Simulation summary

## Ga2S2Se (Imm2)
r²SCAN results
softest optical mode frequency at q = 0 (negative if unstable): 48.46 cm^-1
average linear thermal expansion coefficient at 300 K: 9.036 ppm/K
Gruneisen gamma at 300 K: 0.595
Cp at 300 K: 113.55 J/(mol K)
third-law entropy at 298.15 K: 153.95 J/(mol K)

## InAlPSb (P-4m2)
PET-OMAD-S (machine-learned potential) results
softest optical mode frequency at q = 0 (negative if unstable): 49.55 cm^-1
average linear thermal expansion coefficient at 300 K: 5.388 ppm/K
Gruneisen gamma at 300 K: 0.663
Cp at 300 K: 91.40 J/(mol K)
third-law entropy at 298.15 K: 132.76 J/(mol K)

## ZrHf3C (Pm-3m)
PET-OMAD-S (machine-learned potential) results
softest optical mode frequency at q = 0 (negative if unstable): 119.1 cm^-1
average linear thermal expansion coefficient at 300 K: 6.121 ppm/K
Gruneisen gamma at 300 K: 1.222
Cp at 300 K: 112.15 J/(mol K)
third-law entropy at 298.15 K: 168.90 J/(mol K)

## Mg4BaGe3 (P4/mmm)
PET-OMAD-S (machine-learned potential) results
softest optical mode frequency at q = 0 (negative if unstable): 70.81 cm^-1
average linear thermal expansion coefficient at 300 K: 19.61 ppm/K
Gruneisen gamma at 300 K: 1.607
Cp at 300 K: 193.76 J/(mol K)
third-law entropy at 298.15 K: 276.72 J/(mol K)

## InPd2Pt (P4/mmm)
r²SCAN results
softest optical mode frequency at q = 0 (negative if unstable): 108.4 cm^-1
average linear thermal expansion coefficient at 300 K: 12.28 ppm/K
Gruneisen gamma at 300 K: 2.621
Cp at 300 K: 101.36 J/(mol K)
third-law entropy at 298.15 K: 161.60 J/(mol K)

## RhZrSi (Pnma)
PET-OMAD-S (machine-learned potential) results
softest optical mode frequency at q = 0 (negative if unstable): 115.7 cm^-1
average linear thermal expansion coefficient at 300 K: 8.325 ppm/K
Gruneisen gamma at 300 K: 1.763
Cp at 300 K: 68.64 J/(mol K)
third-law entropy at 298.15 K: 84.90 J/(mol K)

## alpha-CaH2
PET-OMAD-S (machine-learned potential) results
softest optical mode frequency at q = 0 (negative if unstable): 121.2 cm^-1
average linear thermal expansion coefficient at 300 K: 16.05 ppm/K
Gruneisen gamma at 300 K: 1.232
Cp at 300 K: 39.00 J/(mol K)
third-law entropy at 298.15 K: 36.12 J/(mol K)
measured: heat capacity 41 J/(mol K) (single crystal, 298 K), standard entropy 41.4 J/(mol K) (298.15 K)

## W2NiB2 (Immm)
PET-OMAD-S (machine-learned potential) results
softest optical mode frequency at q = 0 (negative if unstable): 164.7 cm^-1
average linear thermal expansion coefficient at 300 K: 5.907 ppm/K
Gruneisen gamma at 300 K: 1.746
Cp at 300 K: 98.80 J/(mol K)
third-law entropy at 298.15 K: 103.05 J/(mol K)